Mg4SiTe6 in Cc by r²SCANh => calculated min. direct gap 1.59 eV, calculated fundamental gap including spin–orbit effects 1.51 eV, D_calc 4.16 g cm⁻³, energy relative to the most stable decomposition products 28 meV atom⁻¹
BrHg2O in C2/c by HSE06 => calculated min. direct gap 2.68 eV
ClLaS in P4/nmm by HSE06 => calculated min. direct gap 4.00 eV
F3O5Sb3 in P1 by HSE06 => calculated min. direct gap 4.32 eV
Pt3Rb2S4 in Fmmm by HSEsol => calculated min. direct gap 2.57 eV, calculated fundamental gap including spin–orbit effects 2.39 eV, D_calc 6.59 g cm⁻³, energy relative to the most stable decomposition products -5 meV atom⁻¹
O4SiV in I4_1/amd by r²SCAN => calculated min. direct gap 0.87 eV
Cs5CuSe3 in I4/mcm by PBE => calculated min. direct gap 1.48 eV
N2TeTh2 in I4/mmm by HSE06 => calculated min. direct gap 2.34 eV
Cs2Ac(N3)Te2 in P-3m1 by HSE06 => calculated min. direct gap 3.11 eV
LiP2SbSe6 in P-31c by r²SCAN => calculated min. direct gap 1.79 eV
Cl2Cu2HgS in C2/m by HSE06 => calculated min. direct gap 1.98 eV
Mn2TiO6 in Pm by r²SCAN+rVV10 => calculated min. direct gap 1.48 eV
Mg3SbAs in Cmmm by r²SCAN+rVV10 => calculated min. direct gap 0.94 eV
LaScSe3 in Pnma by HSE06 => calculated min. direct gap 2.25 eV, D_calc 5.41 g cm⁻³, energy relative to the most stable decomposition products -15 meV atom⁻¹
F4FeRb in P4/mmm by HSE06 => calculated min. direct gap 4.93 eV
chalcopyrite-type N2NaP by HSE06 => calculated min. direct gap 6.36 eV
Rb2PbCl6 in Fm-3m by r²SCAN+rVV10 => calculated min. direct gap 1.46 eV
LiRuMoO6 in R3 by r²SCAN => calculated min. direct gap 0.89 eV
FeLi2O6Te in P-1 by r²SCAN+U => calculated min. direct gap 0.55 eV
BaBiClMg in P4/nmm by HSE06 => calculated min. direct gap 1.59 eV
Au4BaO4Sr in I-4m2 by HSE06 => calculated min. direct gap 2.29 eV
Cu2HgS2 in C2/m by HSE06 => calculated min. direct gap 1.92 eV
rock-salt LaP in Fm-3m by HSE06 => calculated min. direct gap 0.53 eV
AsCs2O3Tl in R3m by HSE06 => calculated min. direct gap 2.48 eV